Simulation summary

At the DFT (r2SCAN) level, Zr₃Co₂In₂ in Cmmm shows a formation energy relative to the convex hull of 59 meV/atom, a cohesive energy of 4.81 eV/atom, a D(EF) of 0.42 per eV per atom, a band value of the electronic specific heat coefficient of 6.86 mJ/(mol K²) and a crystal density of 7.75 g cm⁻³.
According to DFT (r2SCAN), norsethite BaMg(CO₃)₂ in R3̄c has an isochoric molar heat capacity at 50 K of 39 J/(mol K), an isochoric molar heat capacity at 100 K of 82 J/(mol K), an isochoric molar heat capacity at 200 K of 130 J/(mol K), an isochoric molar heat capacity at 298 K of 158 J/(mol K), an isochoric molar heat capacity at 600 K of 206 J/(mol K) and an isochoric molar heat capacity at 1000 K of 230 J/(mol K).
At the r2SCAN+rVV10, quasi-harmonic to first order, at constant pressure, with the electrons' part, if any level, NaBiSe₂ in Fd3̄m shows a Cp(300 K) from r2SCAN of 100.0 J/(mol K).
According to DFT (r2SCAN), Sr₃FeN₃ in Cmcm has an isochoric molar heat capacity at 50 K of 35.0 J/(mol K), an isochoric molar heat capacity at 100 K of 83.3 J/(mol K), an isochoric molar heat capacity at 200 K of 129.5 J/(mol K), an isochoric molar heat capacity at 298 K of 149.1 J/(mol K), an isochoric molar heat capacity at 600 K of 166.6 J/(mol K) and an isochoric molar heat capacity at 1000 K of 171.5 J/(mol K).
At the DFT (r2SCAN) level, Hf3MnFe8 in R3m shows a formation energy relative to the convex hull of 0.0 meV/atom, a cohesive energy of 5.18 eV/atom, a D(EF) of 0.37 per eV per atom, a band value of the electronic specific heat coefficient of 10.3 mJ/(mol K²), a crystal density of 10.24 g cm⁻³ and a formation energy E_f calculated with spin–orbit coupling (SOC) of -0.211 eV/atom.
According to DFT (r2SCAN), CaMg5Ag6 in Immm has a formation energy relative to the convex hull of 35 meV/atom, a cohesive energy of 2.51 eV/atom, a D(EF) of 0.29 per eV per atom, a band value of the electronic specific heat coefficient of 8.3 mJ/(mol K²) and a crystal density of 5.82 g cm⁻³.
According to DFT (r2SCAN), Nb₆Zn₆N in Fd3̄m has a formation energy relative to the convex hull of 0.0 meV/atom, a cohesive energy of 4.47 eV/atom, a D(EF) of 0.37 per eV per atom, a band value of the electronic specific heat coefficient of 11.3 mJ/(mol K²) and a crystal density of 8.44 g cm⁻³.
At the DFT (r2SCAN) level, ErPtZn in Pnma (remark: 4f levels left out) shows a formation energy relative to the convex hull of 0.0 meV/atom, a D(EF) of 0.43 per eV per atom, a band value of the electronic specific heat coefficient of 3.00 mJ/(mol K²), a crystal density of 12.57 g cm⁻³ and a formation energy E_f calculated with spin–orbit coupling (SOC) of -1.073 eV/atom.
At the DFT (r2SCAN) level, RbEu₂F₈ in C2/m shows a vibrational entropy S_vib at T = 50 K of 32 J/(mol K), a vibrational entropy S_vib at T = 100 K of 99 J/(mol K), a vibrational entropy S_vib at T = 200 K of 226 J/(mol K), a vibrational entropy S_vib at T = 298 K of 319 J/(mol K), a vibrational entropy S_vib at T = 600 K of 499 J/(mol K) and a vibrational entropy S_vib at T = 1000 K of 638 J/(mol K).
At the DFT (r2SCAN) level, SrMgGe in P4/nmm shows a formation energy relative to the convex hull of 0.0 meV/atom, a cohesive energy of 3.10 eV/atom, a D(EF) of 0.019 per eV per atom, a band value of the electronic specific heat coefficient of 0.12 mJ/(mol K²) and a crystal density of 3.90 g cm⁻³.
At the PBEsol+DMFT level, HfMo₂O in Cmmm shows a coefficient of the T-linear term in the electronic heat capacity of 7.176 mJ/(mol K²).
According to DFT (r2SCAN), Ba₃PdCu in P2₁/m has a formation energy relative to the convex hull of 61 meV/atom, a cohesive energy of 3.05 eV/atom, a D(EF) of 0.62 per eV per atom, a band value of the electronic specific heat coefficient of 7.30 mJ/(mol K²) and a crystal density of 5.30 g cm⁻³.